Simulation summary

Crystal; Symmetry; System; Method; Remark; Result
CuAlGeS4; I-4; Cu-on-Al antisite (CuAl), Δμ at the growth limit of lowest defect ΔHf; r2SCAN with HSE06 band edges; -; "defect formation energy of the -2 charge state for EF at the valence band edge 3.88 eV; defect formation energy of the -3 charge state for EF at the valence band edge 7.12 eV; defect formation energy of the -4 charge state for EF at the valence band edge 10.21 eV"
scandium niobate; Pnc2; O-site Cl (ClO), 4c position, (x, y, z) = (0.19, 0.21, 0.29), growth chemical potentials minimizing the defect's E_form; r2SCAN with HSE06 band edges; further charges may be stable; defect formation energy of the 0 charge state for EF at the valence band edge 2.29 eV